Simulation summary

scandium substitution for nickel at the NiSi2(001)/Si(001) interface (1.69×10¹⁴ per cm²) was studied in DFT-HSE06 (remark: another sort of site lies lower; the Fermi level reaches a band edge; a lone dopant may differ; an idealized interface; the same calculation in r2SCAN failed its lab check), where its electron barrier equals 0.01 eV and its hole barrier equals 1.14 eV.